Crystal, Space group, Method, Result
Cu2Au7Al2, C2/m, r2SCAN meta-GGA, ΔE_hull 39 meV atom⁻¹; cohesive energy 3.71 eV/atom; DOS(E_F) 0.30 per eV per atom; unrenormalised electronic heat capacity coefficient 7.8 mJ/(mol K²); calculated density 13.97 g/cm³; formation energy E_f calculated with spin–orbit coupling (SOC) -0.181 eV/atom
YScSe2, R-3m, r2SCAN meta-GGA, ΔE_hull 26 meV atom⁻¹; cohesive energy 5.20 eV/atom; DOS(E_F) 0.55 per eV per atom; unrenormalised electronic heat capacity coefficient 5.20 mJ/(mol K²); calculated density 5.48 g/cm³
CaInGa3, Pmn21, r2SCAN meta-GGA, ΔE_hull 85 meV atom⁻¹; cohesive energy 2.92 eV/atom; DOS(E_F) 0.19 per eV per atom; unrenormalised electronic heat capacity coefficient 2.20 mJ/(mol K²); calculated density 5.46 g/cm³
BaY4Ag5, P4/mmm, r2SCAN meta-GGA, ΔE_hull 28 meV atom⁻¹; cohesive energy 3.57 eV/atom; DOS(E_F) 0.70 per eV per atom; unrenormalised electronic heat capacity coefficient 16.6 mJ/(mol K²); calculated density 6.74 g/cm³
LaSc2Ga3, P4/mmm, r2SCAN meta-GGA, ΔE_hull 80 meV atom⁻¹; cohesive energy 4.04 eV/atom; DOS(E_F) 0.44 per eV per atom; unrenormalised electronic heat capacity coefficient 6.18 mJ/(mol K²); calculated density 5.74 g/cm³
LiNb2O4, Pnnm, r2SCAN meta-GGA, ΔE_hull 103 meV atom⁻¹; cohesive energy 6.27 eV/atom; DOS(E_F) 0.46 per eV per atom; unrenormalised electronic heat capacity coefficient 7.56 mJ/(mol K²); calculated density 5.44 g/cm³
Zr3SnS, Pnma, r2SCAN meta-GGA, ΔE_hull 5 meV atom⁻¹; cohesive energy 5.74 eV/atom; DOS(E_F) 0.41 per eV per atom; unrenormalised electronic heat capacity coefficient 4.80 mJ/(mol K²); calculated density 6.79 g/cm³; formation energy E_f calculated with spin–orbit coupling (SOC) -1.087 eV/atom
Rh3Sn, P63/mmc, r2SCAN meta-GGA, ΔE_hull 21 meV atom⁻¹; cohesive energy 5.16 eV/atom; DOS(E_F) 0.79 per eV per atom; unrenormalised electronic heat capacity coefficient 7.44 mJ/(mol K²); calculated density 11.74 g/cm³; formation energy E_f calculated with spin–orbit coupling (SOC) -0.264 eV/atom
YMoMnSi2, I-4m2, r2SCAN meta-GGA, ΔE_hull 47 meV atom⁻¹; cohesive energy 5.05 eV/atom; DOS(E_F) 0.52 per eV per atom; unrenormalised electronic heat capacity coefficient 6.10 mJ/(mol K²); calculated density 5.74 g/cm³
YMnSi, Pnma, r2SCAN meta-GGA, ΔE_hull 16 meV atom⁻¹; cohesive energy 4.66 eV/atom; DOS(E_F) 0.79 per eV per atom; unrenormalised electronic heat capacity coefficient 5.61 mJ/(mol K²); calculated density 4.96 g/cm³
Sr3Pt3Sn, Cmcm, r2SCAN meta-GGA, ΔE_hull 54 meV atom⁻¹; cohesive energy 4.56 eV/atom; DOS(E_F) 0.59 per eV per atom; unrenormalised electronic heat capacity coefficient 9.73 mJ/(mol K²); calculated density 8.84 g/cm³; formation energy E_f calculated with spin–orbit coupling (SOC) -0.850 eV/atom
Y4Cu5As8, Amm2, r2SCAN meta-GGA, ΔE_hull 42 meV atom⁻¹; cohesive energy 4.30 eV/atom; DOS(E_F) 0.13 per eV per atom; unrenormalised electronic heat capacity coefficient 5.3 mJ/(mol K²); calculated density 6.79 g/cm³
YScCTe, P63mc, r2SCAN meta-GGA, ΔE_hull 63 meV atom⁻¹; cohesive energy 5.54 eV/atom; DOS(E_F) 0.14 per eV per atom; unrenormalised electronic heat capacity coefficient 1.36 mJ/(mol K²); calculated density 5.58 g/cm³; formation energy E_f calculated with spin–orbit coupling (SOC) -1.030 eV/atom
Sc2RuIr, Fm-3m, r2SCAN meta-GGA, ΔE_hull 0.0 meV atom⁻¹; cohesive energy 6.26 eV/atom; DOS(E_F) 0.46 per eV per atom; unrenormalised electronic heat capacity coefficient 4.36 mJ/(mol K²); calculated density 9.71 g/cm³; formation energy E_f calculated with spin–orbit coupling (SOC) -0.885 eV/atom
TiIr4Zn2In, P4/mmm, r2SCAN meta-GGA, ΔE_hull 55 meV atom⁻¹; cohesive energy 5.30 eV/atom; DOS(E_F) 0.18 per eV per atom; unrenormalised electronic heat capacity coefficient 3.44 mJ/(mol K²); calculated density 15.08 g/cm³; formation energy E_f calculated with spin–orbit coupling (SOC) -0.464 eV/atom
TiNi2Zn, Fm-3m, r2SCAN meta-GGA, ΔE_hull 0.0 meV atom⁻¹; cohesive energy 4.28 eV/atom; DOS(E_F) 0.66 per eV per atom; unrenormalised electronic heat capacity coefficient 6.28 mJ/(mol K²); calculated density 7.80 g/cm³